First-principles data

1. monoclinic Sc2Se6Tl3U (C2/m): r2SCAN+rVV10 shifted to the HSE06 gap calculated E_onset − Eg 0.10 eV, direct optical absorption onset E_onset at 10 μm⁻¹ 1.46 eV, direct optical absorption coefficient α at λ = 589 nm 8.3 per μm, ideal solar cell efficiency for a 0.5 μm thick absorber with direct absorption only 30.0 %